Calculated properties

We ran DFT-HSE06 on Sc3Ru2In3 [P-62m] and found that its conventional cell volume (8 atoms) is 157.5 Å³.
When SnGe5Si10 [P1] is calculated with GFN1-xTB (tight binding), the conventional cell volume is 371.4 Å³, the number of atoms in the cell is 16 and the volume per atom is 23.21 Å³.
We ran SevenNet-l3i5+D3(BJ) (machine-learned potential) on In2PO5 [P-1] and found that its conventional cell volume (Z = 2) is 204.0 Å³.
We ran DFT-HSE06 on Ni4Sn5Ge3 [P-43m] and found that its conventional cell volume is 218.7 Å³ and its number of formula units Z is 1.
When NaBiS2 [R3m] is calculated with PET-OMat-S (machine-learned potential), the conventional cell volume (hexagonal axes, Z = 3) is 299.3 Å³ and the volume per atom is 24.94 Å³.
When ZrTa2C3 [C2/m] is calculated with DFT-r2SCAN, the conventional cell volume (Z = 4) is 280.1 Å³.
We ran DFT-r2SCAN on SrIrSiGe2 [Fmm2] and found that its conventional cell volume (20 atoms) is 392.3 Å³.
We ran DFT-r2SCAN on Hf2Ti2SbAs [P4mm] and found that its conventional cell volume is 111.8 Å³ and its number of formula units Z is 1.
When RbPbIClBr [Pmmm] is calculated with DFT-PBEsol, the conventional cell volume (5 atoms) is 207.1 Å³ and the volume per atom is 41.42 Å³.
We ran DFT-PBEsol on tetragonal lanthanum vanadate [I41/amd] and found that its conventional cell volume (24 atoms) is 358.3 Å³.
When MgPt2Zn [I4/mmm] is calculated with DFT-r2SCAN, the conventional cell volume is 117.8 Å³ and the number of formula units Z is 2.
We ran r²SCAN-L on Mg5SSe4 [R3m] and found that its conventional cell volume (hexagonal axes) is 754.4 Å³, its number of formula units Z is 3 and its volume per atom is 25.15 Å³.
When magnesium hexafluorotitanate (MgTiF6) [Fm-3m] is calculated with r²SCAN+D3(BJ), the conventional cell volume (Z = 4) is 451.3 Å³.
We ran SevenNet-0 (machine-learned potential) on Co2NiCuIn4 [Pmm2] and found that its conventional cell volume (8 atoms) is 126.2 Å³ and its volume per atom is 15.77 Å³.
We ran DFT-PBE on ErAgSn [P63mc] and found that its conventional cell volume is 141.8 Å³ and its number of atoms in the cell is 6.
We ran DFT-PBEsol on Ti5AgSb3 [P63/mcm] and found that its conventional cell volume is 319.3 Å³ and its number of atoms in the cell is 18.
When LaBiAl2O6 [P4/nbm] is calculated with MACE-MPA-0 (machine-learned potential), the conventional cell volume (Z = 2) is 223.6 Å³ and the volume per atom is 11.18 Å³.
When sodium hydrogen selenide (NaHSe) [Ama2] is calculated with rev-vdW-DF2, the conventional cell volume is 270.8 Å³ and the number of atoms in the cell is 12.
When Ta6Si2O9N2 [P-3m1] is calculated with DFT-r2SCAN, the conventional cell volume (Z = 1) is 216.2 Å³.
We ran r²SCAN+rVV10 on ScVAsSe2 [C2/m] and found that its conventional cell volume is 425.0 Å³ and its number of formula units Z is 4.
We ran optPBE-vdW on Hf5Pt3 [P-4m2] and found that its conventional cell volume is 151.9 Å³ and its number of atoms in the cell is 8.
When Y3Ni [Cmcm] is calculated with DFT-PBEsol, the conventional cell volume (16 atoms) is 402.9 Å³.
We ran r²SCAN+rVV10 on phosphorus trichloride (PCl3) [Pnma] and found that its conventional cell volume is 440.8 Å³ and its number of formula units Z is 4.
When Cd2Hg2S3Se [Amm2] is calculated with DFT-PBEsol, the conventional cell volume (16 atoms) is 413.6 Å³ and the volume per atom is 25.85 Å³.
We ran r²SCAN+rVV10 on CaY7Si8Te24 [P312] and found that its conventional cell volume is 1317 Å³ and its number of formula units Z is 1.
When scheelite-type zirconium germanate is calculated with DFT-r2SCAN, the conventional cell volume (Z = 4) is 252.2 Å³.
When elpasolite cesium sodium iron chloride is calculated with DFT-r2SCAN, the conventional cell volume is 1113 Å³ and the number of atoms in the cell is 40.
When PbSrTi2O6 [P4mm] is calculated with DFT-PBEsol, the conventional cell volume is 120.2 Å³ and the number of atoms in the cell is 10.
When SrCd2Br6 [C2/m] is calculated with SevenNet-l3i5+D3(BJ) (machine-learned potential), the conventional cell volume is 598.1 Å³, the number of formula units Z is 2 and the volume per atom is 33.23 Å³.
We ran DFT-r2SCAN on copper aluminum ditelluride (CuAlTe2) [I-42d] and found that its conventional cell volume is 438.4 Å³, its number of formula units Z is 4 and its volume per atom is 27.40 Å³.
When Cr6FeCo5 [Immm] is calculated with DFT-PBEsol, the conventional cell volume is 264.3 Å³ and the number of formula units Z is 2.
When KAg2PS4 [I-42m] is calculated with r²SCAN+rVV10, the conventional cell volume (Z = 2) is 353.4 Å³.